First-principles data

1. ordered ScCd₀.₂Zn₀.₈ in #123: r2SCAN density of states at the Fermi energy 0.78 per eV per atom
2. Ti₂AsTe₆ in #12: r2SCAN+rVV10 density of states at the Fermi energy 0.35 per eV per atom
3. PdAg₄Au₂ in #65: r2SCAN density of states at the Fermi energy 0.27 per eV per atom
4. V2Pd8Au in C2/m: r2SCAN density of states at the Fermi energy 0.72 per eV per atom
5. Y₂Co₃AlGe₄ in #115: r2SCAN density of states at the Fermi energy 0.46 per eV per atom
6. Ta₂Fe₃Ir in #194: r2SCAN density of states at the Fermi energy 0.82 per eV per atom
7. Zr₂Ta₄C₃As₃ in #15: r2SCAN density of states at the Fermi energy 0.22 per eV per atom
8. Y3Mg3Rh2Ir in P-62m: r2SCAN density of states at the Fermi energy 0.49 per eV per atom
9. B2 AgZn: r2SCAN density of states at the Fermi energy 0.23 per eV per atom
10. Nd₂MoC₂ in #136: r2SCAN density of states at the Fermi energy 0.42 per eV per atom
11. Ti₂Zn₃Ga₃ in #47: r2SCAN density of states at the Fermi energy 0.29 per eV per atom
12. Zr₆WIr₅ in #71: r2SCAN density of states at the Fermi energy 0.85 per eV per atom